Simulation summary

MgGeSb2O8 (space group C2/m) / GGA-PBEsol / cell volume: 299.6 Å³ / number of formula units Z: 2 / volume per atom: 12.48 Å³
Ti2MnGe (space group F-43m) / r²SCAN / conventional cell volume (Z = 4): 238.1 Å³ / volume per atom: 14.88 Å³
Ta4TiWMo10 (space group Cmmm) / TM / cell volume: 514.9 Å³ / number of atoms in the cell: 32
Ag4MnO3 (space group Ama2) / PBE+U / unit cell volume: 506.9 Å³ / number of formula units Z: 4